DFT results

NiPdTe₄ [#10] by r²SCAN+rVV10 → DOS at the Fermi level 0.48 per eV per atom
Co₂Ga₃RuZr₃ [#189] by r2SCAN meta-GGA → DOS at the Fermi level 0.56 per eV per atom
As₃Ba₂La₄O₂ [#139] by r²SCAN+rVV10 → DOS at the Fermi level 0.28 per eV per atom
La3Zn4Si4 [Immm] by r2SCAN meta-GGA → DOS at the Fermi level 0.33 per eV per atom
CaYZn₂ [#225] by r2SCAN meta-GGA → DOS at the Fermi level 0.59 per eV per atom
YFe2B2C [I4/mmm] by r2SCAN meta-GGA → DOS at the Fermi level 0.39 per eV per atom
La₂Pd₃PtSn₂ [#156] by r2SCAN meta-GGA → DOS at the Fermi level 0.60 per eV per atom
As₄Fe₄Hf₃ [#6] by r2SCAN meta-GGA → DOS at the Fermi level 0.27 per eV per atom